First-principles data

According to r2SCAN+rVV10, NaVAs (P4/nmm, tetragonal) has a max. atomic moment of 1.50 Bohr magnetons, a μ_0M_s of 0.00 T, an unsigned degree of spin polarisation at EF of 0.0 % and a ferromagnetic stabilization energy relative to the lowest competing magnetic order of -134 meV per magnetic atom.
At the r2SCAN+U level, BaLaCo₂O₅ (Pmma, orthorhombic) shows a max. atomic moment of 2.80 Bohr magnetons and a μ_0M_s of 0.00 T.
According to r2SCAN+U+rVV10, Cs₂LiMoCl₆ (P3̄m1, trigonal) has a max. atomic moment of 2.13 Bohr magnetons, a μ_0M_s of 0.00 T and a ferromagnetic stabilization energy relative to the lowest competing magnetic order of -2.5 meV per magnetic atom.
According to r2SCAN, Ca₂BN₂ (I4/mmm, tetragonal) has a max. atomic moment of 0.08 Bohr magnetons, a μ_0M_s of 0.13 T, an unsigned degree of spin polarisation at EF of 20 % and a ferromagnetic stabilization energy relative to the lowest competing magnetic order of 21.6 meV per magnetic atom.
According to r2SCAN+U, BeMnCl₄ (Cmcm, orthorhombic) has a max. atomic moment of 4.47 Bohr magnetons, a μ_0M_s of 0.00 T and a ferromagnetic stabilization energy relative to the lowest competing magnetic order of -1.8 meV per magnetic atom.
At the r2SCAN level, Ti2CuH2 (I4/mmm) shows a max. atomic moment of 0.18 Bohr magnetons, a μ_0M_s of 0.00 T, an unsigned degree of spin polarisation at EF of 0.0 % and a ferromagnetic stabilization energy relative to the lowest competing magnetic order of -14 meV per magnetic atom.
According to r2SCAN+U, LiV₈O₁₆ (P1, triclinic) has a max. atomic moment of 1.31 Bohr magnetons, a μ_0M_s of 0.44 T and a ferromagnetic stabilization energy relative to the lowest competing magnetic order of 18 meV per magnetic atom.
At the PBE level, LaCo₂Cu₃ (P6/mmm, hexagonal) shows a max. atomic moment of 1.07 Bohr magnetons, a μ_0M_s of 0.24 T, an unsigned degree of spin polarisation at EF of 68 % and a ferromagnetic stabilization energy relative to the lowest competing magnetic order of 11 meV per magnetic atom.
According to PBE, CrMn₂C₂ (Pnma, orthorhombic) has a max. atomic moment of 1.09 Bohr magnetons, a μ_0M_s of 0.00 T, an unsigned degree of spin polarisation at EF of 0.0 % and a ferromagnetic stabilization energy relative to the lowest competing magnetic order of -6 meV per magnetic atom.
When Mn0.5Cr0.5O2 (alloy, orthorhombically distorted rutile, CaCl2 type, Pnnm) is measured, the saturation moment per atom is 0.107 μB. At the r2SCAN+U level, MnCrO₄ (P2/c, monoclinic) shows a max. atomic moment of 2.70 Bohr magnetons, a μ_0M_s of 1.05 T, an unsigned degree of spin polarisation at EF of 100 % and a ferromagnetic stabilization energy relative to the lowest competing magnetic order of 10 meV per magnetic atom.
At the r2SCAN level, U3Ni2P2 (C2/m) shows a max. atomic moment of 2.28 Bohr magnetons, a μ_0M_s of 0.61 T, an unsigned degree of spin polarisation at EF of 61 % and a ferromagnetic stabilization energy relative to the lowest competing magnetic order of 8 meV per magnetic atom.
At the HSE06+D3 level, K₃Cr₄F₁₂ (R3̄, rhombohedral) shows a max. atomic moment of 3.14 Bohr magnetons, a μ_0M_s of 0.00 T and a ferromagnetic stabilization energy relative to the lowest competing magnetic order of -1 meV per magnetic atom.
At the PBE level, Sr₂VH₆ (P3̄m1, trigonal) shows a max. atomic moment of 1.67 Bohr magnetons, a μ_0M_s of 0.00 T and a ferromagnetic stabilization energy relative to the lowest competing magnetic order of -69.6 meV per magnetic atom.
At the r2SCAN+rVV10 level, TiF₃ (P6₃/mcm, hexagonal) shows a max. atomic moment of 0.47 Bohr magnetons, a μ_0M_s of 0.00 T and a ferromagnetic stabilization energy relative to the lowest competing magnetic order of -66 meV per magnetic atom.
According to r2SCAN+rVV10, Rb₂OsTaO₆ (Imma, orthorhombic) has a max. atomic moment of 1.27 Bohr magnetons, a μ_0M_s of 0.00 T and a ferromagnetic stabilization energy relative to the lowest competing magnetic order of -77 meV per magnetic atom.
According to r2SCAN, La₂EuS₄ (I4̄2d, tetragonal) (remark: the magnetic order is undecided) has a max. atomic moment of 6.79 Bohr magnetons, a μ_0M_s of 0.49 T and a ferromagnetic stabilization energy relative to the lowest competing magnetic order of 1 meV per magnetic atom.
At the PBE level, ReMn3H2 (P-3m1) shows a max. atomic moment of 0.17 Bohr magnetons, a μ_0M_s of 0.00 T, an unsigned degree of spin polarisation at EF of 0.0 % and a ferromagnetic stabilization energy relative to the lowest competing magnetic order of 0.0 meV per magnetic atom.
At the r2SCAN+rVV10 level, MgHg2MnTe4 (I-42m) shows a max. atomic moment of 4.36 Bohr magnetons, a μ_0M_s of 0.00 T and a ferromagnetic stabilization energy relative to the lowest competing magnetic order of -12 meV per magnetic atom.
At the r2SCAN level, MnThBr6 (R3) (remark: the magnetic order is undecided) shows a max. atomic moment of 4.51 Bohr magnetons, a μ_0M_s of 0.00 T and a ferromagnetic stabilization energy relative to the lowest competing magnetic order of 0.0 meV per magnetic atom.
According to r2SCAN+U, Ni₂NbO₃F₃ (Pmn2₁, orthorhombic) has a max. atomic moment of 1.72 Bohr magnetons, a μ_0M_s of 0.00 T and a ferromagnetic stabilization energy relative to the lowest competing magnetic order of -3 meV per magnetic atom.
At the r2SCAN level, Ca₄Al₄Si₄H₃ (P3m1, trigonal) shows a max. atomic moment of 0.06 Bohr magnetons, a μ_0M_s of 0.04 T and an unsigned degree of spin polarisation at EF of 1 %.
According to r2SCAN+rVV10, FeSbO3 (R-3) has a max. atomic moment of 3.91 Bohr magnetons, a μ_0M_s of 0.00 T and a ferromagnetic stabilization energy relative to the lowest competing magnetic order of -23 meV per magnetic atom.
At the r2SCAN level, HfCo6Be6 (Immm) shows a max. atomic moment of 1.61 Bohr magnetons, a μ_0M_s of 0.00 T, an unsigned degree of spin polarisation at EF of 0.0 % and a ferromagnetic stabilization energy relative to the lowest competing magnetic order of -5 meV per magnetic atom.
According to r2SCAN+U, Cs4K3NiO2(O2)3 (P-1) (remark: the magnetic order is undecided) has a max. atomic moment of 0.79 Bohr magnetons, a μ_0M_s of 0.02 T and an unsigned degree of spin polarisation at EF of 92 %.